## BaPdGa in P4/nmm
MACE-MPA-0 (machine-learned potential) results
unit cell volume (6 atoms): 175.1 Å³

## Te3SeO8 in Pm
HSE06+D3 results
cell volume V: 184.6 Å³
number of atoms in the cell: 12

## TiWO4 in P21/c
r²SCAN results
unit cell volume: 256.6 Å³
number of atoms in the cell: 24

## Sc6Te2S in P21/c
r²SCAN results
cell volume (18 atoms): 408.8 Å³
volume per atom: 22.71 Å³

## SnPd4Y2Ge3 in P-4m2
r²SCAN results
unit-cell volume: 190.4 Å³
number of formula units Z: 1
volume per atom: 19.04 Å³

## PuNaRbBr6 in P-31c
r²SCAN+U results
unit cell volume (18 atoms): 712.8 Å³

## CdI2-type SnSe2
optB86b-vdW results
volume of the conventional unit cell: 78.69 Å³
number of atoms in the cell: 3
volume per atom: 26.23 Å³

## Sn3Ta4Sc4Ge in I4mm
r²SCAN results
volume of the conventional unit cell: 500.3 Å³
number of formula units Z: 2

## TiHfGe2Si2 in F222
PET-OMAD-S (machine-learned potential) results
cell volume V: 376.0 Å³
number of formula units Z: 4

## AgSn2Te3 in Immm
r²SCAN results
volume of the conventional unit cell (Z = 2): 350.3 Å³
volume per atom: 29.19 Å³

## PdNiCa2 in Immm
HISS results
cell volume V (Z = 2): 170.5 Å³
volume per atom: 21.31 Å³

## PdGeS4 in P-1
r²SCAN+D3(BJ) results
conventional cell volume: 114.3 Å³
number of formula units Z: 1

## Al2Pt2Co2MnTi in P-4m2
r²SCAN results
conventional cell volume: 109.4 Å³
number of atoms in the cell: 8

## Sc5AlN6 in R32
TPSS results
unit-cell volume (hexagonal axes, Z = 3): 467.0 Å³

## ZnPtSe2 in C2/m
PET-MAD-S 1.6 (machine-learned potential) results
cell volume V (8 atoms): 164.7 Å³

## InAgAu2 in P-6m2
SevenNet-l3i5 (machine-learned potential) results
unit cell volume: 78.06 Å³
number of atoms in the cell: 4

## SnIn2S in I-42d
HSE06 results
unit cell volume: 495.6 Å³
number of formula units Z: 4
volume per atom: 30.98 Å³

## MnGe2 in I4/mcm
PBE results
unit cell volume: 177.6 Å³
number of formula units Z: 4
volume per atom: 14.80 Å³

## GaKTe2 in I-42d
r²SCAN results
unit cell volume: 582.1 Å³
number of formula units Z: 4

## Sb4Te3Se3 in Cm
r²SCAN+rVV10 results
cell volume V: 601.8 Å³
number of formula units Z: 2

## Hf2RbSb3O12 in R-3c
r²SCAN results
unit cell volume (hexagonal axes, 108 atoms): 1992 Å³

## SrIn2O4 in Pnma
r²SCAN results
conventional cell volume: 372.1 Å³
number of atoms in the cell: 28

## Li4H3 in R3m
rev-vdW-DF2 results
unit cell volume (hexagonal axes): 201.2 Å³
number of atoms in the cell: 21
volume per atom: 9.580 Å³

## Sn3CoAgAu7 in Imm2
r²SCAN results
volume of the unit cell (Z = 2): 443.4 Å³
volume per atom: 18.47 Å³

## IrZr3C in Cmcm
r²SCAN results
unit-cell volume (Z = 4): 348.6 Å³

## MoW4Ta2 in R-3m
PET-OMat-S (machine-learned potential) results
conventional cell volume (hexagonal axes): 348.9 Å³
number of atoms in the cell: 21

## Cd5MgS6 in C222
PBEsol results
unit-cell volume: 583.7 Å³
number of atoms in the cell: 24
volume per atom: 24.32 Å³

## PbAgTeF in P4/nmm
PBEsol results
conventional cell volume: 174.3 Å³
number of formula units Z: 2
volume per atom: 21.78 Å³

## Cd2Cs2SPo2 in C2/m
PBEsol results
cell volume (14 atoms): 532.6 Å³

## CdCu2GeSe3Te in Cm
PET-MAD-S 1.6 (machine-learned potential) results
unit-cell volume: 391.3 Å³
number of atoms in the cell: 16

## Al4Cu3Mn in P4/mmm
r²SCAN results
unit cell volume: 104.6 Å³
number of formula units Z: 1
volume per atom: 13.07 Å³

## zinc-blende InP in F-43m
r²SCAN results
unit cell volume (8 atoms): 206.1 Å³
volume per atom: 25.76 Å³